Computed values

crystal & symmetry & case & method & remark & net spin moment [μ_B/atom] & experimental value \\
\hline
Sc3Hf2TiC4 & P-3m1 & - & r2SCAN meta-GGA & - & 0.0 & - \\
Mn6 Nb5 Ti1 & No. 71 & - & r2SCAN meta-GGA & - & 0.0 & - \\
Ba2 Cd1 O6 Ru1 & No. 12 & - & HSE06 hybrid DFT & doubtful: the cell isn't fully relaxed & 0.2 & - \\
B1 Fe1 H5 N1 O9 P2 & No. 14 & - & r²SCAN+U & - & 0.0 & - \\
Fe1 O4 Sb1 & No. 109 & - & r2SCAN meta-GGA & doubtful: a missing or small moment may come from starting with too little spin, or none & 0.5 & - \\
B4 Co2 Mn1 & No. 71 & spins parallel & r2SCAN meta-GGA & - & 0.3 & - \\
FeGe2F6 & P-1 & -1% biaxial strain in the (001) plane & vdW-DF-C09 & - & 0.4 & - \\
Tl2MoBr4Cl2 & C2/m & - & r²SCAN+U+rVV10 & - & 0.0 & - \\
hexagonal GdCl3 & - & - & r2SCAN meta-GGA & - & 1.8 & saturation moment per atom 1.75 μB \\
Cu1 Fe1 La2 O6 & No. 148 & - & r2SCAN meta-GGA & - & 0.3 & - \\
Ni2 Pt1 & No. 63 & (001) surface plane, 9.2 Å film & optB88-vdW & - & 0.6 & - \\
Hf2NbAl & P4/mmm & - & r2SCAN meta-GGA & - & 0.0 & - \\